Computed values

According to HSE06 hybrid DFT, Tl₂RuO₄ (Pnma, No. 62) has a theoretical direct band gap of 2.13 eV. According to r2SCAN+rVV10, C₅H₃AgBrNO₃S (C2/c, No. 15) has a Br 4p electron count per atom (filled states) of 5.0 and an occupied Br 4p band center relative to the valence band maximum of -3.14 eV.